Task: estimate the DFT-r2SCAN result for wurtzite ZnSe in P63mc.
Answer: calculated band gap 1.92 eV
As measured, it has a band gap of 2.8 eV (wurtzite, 0 K, direct).

Q: What does DFT-r2SCAN give for Li2TlF5 in Cmcm?
A: The CBM effective mass is 0.84 m_0.

Q: What does DFT-r2SCAN give for Sr₂GaSbO₆ in P2₁/c, monoclinic?
A: The Sr-site V_zz is -2.55 ×10²¹ V/m², the EFG asymmetry parameter η at the Sr site is 0.06, the magnitude of e²qQ/h at the Sr site is 18.8 MHz, the highest NQR transition frequency for Sr is 3.14 MHz, the Ga-site V_zz is -0.44 ×10²¹ V/m² and the EFG asymmetry parameter η at the Ga site is 0.86.

Q: What does HSE06 + spin-orbit coupling give for BeGeAs2 in I-42d?
A: The σ/τ (undoped, 600 K) is 4.2e-05 ×10¹⁸ per Ω m s and the σ/τ (undoped, 900 K) is 0.0041 ×10¹⁸ per Ω m s.

Q: What does r2SCAN+D3(BJ)-ATM give for In₆N₃PAs₂ in P31m, trigonal (external pressure of 2 GPa)?
A: The density of electronic states g(E) within roughly 0.4 eV on either side of the Fermi level is 0.123 states/eV per atom.

Task: estimate the DFT-r2SCAN result for Y2Pd2O7 in Fd-3m.
Answer: averaged Y self-IFC 208 N/m, averaged Pd self-IFC 562 N/m and averaged O self-IFC 223 N/m

Q: What does DFT-r2SCAN give for KErO2 in R-3m (at 300 K)?
A: The phonon frequency below which 50% of the heat is carried for a grain size of 100 nm is 108 cm^-1 and the phonon frequency below which 90% of the heat is carried for a grain size of 100 nm is 173 cm^-1.

Task: estimate the DFT-r2SCAN result for SiO₂/HfO₂ (amorphous, oxide dipole layer with Ba/Ac = 75/25) (remark: a learned potential made the glass).
Answer: ΔV_th -1.21 V, additional thickness 3.16 angstrom and relative energy per cation (crystalline oxide = 0) -1.26 eV

Task: estimate the BEEF-vdW result for W₄AlC₂As in P6̄m2, hexagonal.
Answer: density of electronic states g(E) within roughly 0.2 eV on either side of the Fermi level 0.625 states/eV per atom

Q: What does DFT-r2SCAN give for ordered Hf₀.₅Zr₀.₅O₂ in P2₁/c, monoclinic?
A: The highest polar LO phonon frequency is 738 cm^-1.

Task: estimate the r2SCAN + spin-orbit coupling result for CaYCuS₃ in P2₁/m, monoclinic.
Answer: r²SCAN energy gap with spin-orbit interaction 0.85 eV

Q: What does DD-r2SCANH with spin-orbit coupling give for CsGaTe₂ in C2/c, monoclinic?
A: The calculated band gap is 2.69 eV.